compound	space group	method	cell volume V (36 atoms) [Å³]
Ba₂H₆Tc	Fm3̄m, No. 225	r²SCAN	533.9